Computed values

* barium hexafluorosilicate (BaSiF$_6$) (R-3m, No. 166): the RPA on formation and cohesion (on r2SCAN's orbitals) ACFDT-RPA formation energy -3.78 eV atom⁻¹, cohesive energy in the random-phase approximation 5.11 eV atom⁻¹ [measured: formation enthalpy -2894 kJ/mol (298 K)]
* D019 Fe$_3$Sn: the RPA on formation and cohesion (on r2SCAN's orbitals) (remark: from white Sn) ACFDT-RPA formation energy 0.00 eV atom⁻¹